First-principles data

r2SCAN+U+rVV10 gives tetragonal potassium lithium iron bromide (KLiFeBr4) (I-4) a formation energy from the elements of -1.34 eV per atom.
r2SCAN gives monoclinic IrAsP (P21/c) a fixed-lattice el-ph contribution to dE_g/dT at 300 K of -0.37 meV/K, an electron-phonon zero-point renormalization of the band gap (fixed lattice) of -73 meV and an electron-phonon renormalization of the band gap at 300 K (fixed lattice) of -144 meV.
r2SCAN+rVV10 gives a film of MgCu2-type ZrW2 (111) on monoclinic Ta2O5 (100) (remark: this method failed a lab check: work of separation) a work of separation per unit area of 2.86 J m⁻².
r2SCAN predicts that tetragonal La-Ir-Zn-Ga compound La2Ir3ZnGa4 (P-4m2) (remark: metallic, and in good metals electrons carry most of the heat) has a K/G of 6.01, a speed of sound (longitudinal) of 3.83 km s⁻¹, a transverse speed of sound of 1.41 km s⁻¹, a Debye sound velocity vD of 1.61 km s⁻¹, a Debye temperature TD of 179 K and a κ_min of 0.52 W/(m K).
r2SCAN predicts that Rb6TeO6 (R-3) has a shear modulus of 14.6 GPa, a Young's modulus of 36.5 GPa, a Poisson's ratio (μ) of 0.25, a D_calc of 4.57 g/cm^3, a bulk modulus −V(∂P/∂V) of 23.5 GPa and a universal anisotropy index (5G_V/GR + KV/KR − 6) of 2.3.
r2SCAN gives HfF4 (Fdd2) a lowest optical phonon frequency at Γ (imaginary shown as negative) of 73.37 1/cm, a mean clamped-ion dielectric constant of 2.225 and a static refractive index n(0) averaged over directions of 1.492.
r2SCAN gives orthorhombic Nb-Ir-Al compound NbIr6Al5 (Immm) an ε2^inter(3 eV) of 17 and an ε2^inter(5 eV) of 10.
PBEsol gives hexagonal titanium niobium gallium carbide (TiNbGaC) (P-6m2) a room-temperature resistivity of 28.6 uOhm cm.
r2SCAN gives a neutral vacancy on the nitrogen sublattice (V_N) in hexagonal yttrium gallium nitride (Y4GaN3) (P63/mmc) (under nitrogen-rich conditions) a defect formation energy of 4.26 eV.
r2SCAN predicts that CaLuAl3O7 (P21) has a NN Al–O separation of 1.73 Å, a NN Lu–O separation of 2.24 Å and a NN Ca–O separation of 2.36 Å.
r2SCAN gives tetragonal Sc-Ru-Li-Ag compound Sc3RuLiAg (I4/mmm) a near-Fermi-level density of states (DOS, window half-width ≈ 0.4 eV) of 0.717 states/eV per atom, a largest normal-mode wavenumber at the simulation cell's Brillouin-zone center of 372.4 1/cm and a mixing energy relative to Sc3RuAg2 and Sc3RuLi2 in the P4/mmm structure of -28.19 meV/atom.
r2SCAN+rVV10 with HSE06 band edges predicts that a vacancy on the nickel sublattice (V_Ni) in O1-NiO2 (equilibrated with the crystal's decomposition phases) (remark: further charges may be stable) has a defect formation energy at mid-gap of 4.62 eV.
r2SCAN gives monoclinic Sr-La-Sn compound Sr2La3Sn4 (P21/c) a computed SOC-corrected band gap of 0.00 eV.
r2SCAN+rVV10 gives a film of SiO2 (100) [P41212] on hexagonal WSe2 (0001), coincidence cell 2 a d_min (film–substrate) of 2.60 Å.
r2SCAN with HSE06 band edges predicts that a vacancy on the magnesium sublattice (V_Mg) in gamma-Mg2GeO4 (remark: further charges may be stable) has an E_ZPL (electron capture, initial charge -1) of 2.73 eV, a lattice reorganization energy λ (e⁻ capture, initial q = -1) of 1.17 eV, a mean energy of the phonons coupled to electron capture by a center of charge -1 of 67 meV, a lower bound on the Huang–Rhys factor S for electron capture in charge state -1 of 17.6, a classical electron capture barrier ΔEb (initial charge -1) of 0.52 eV and a photoluminescence peak energy for radiative recombination of a conduction-band electron with the defect in charge state -1 of 1.56 eV.
HSE06 gives TiNbO4 (P21/c) a magnitude of the largest Ti magnetic moment within atomic spheres of 0.67 μ_B.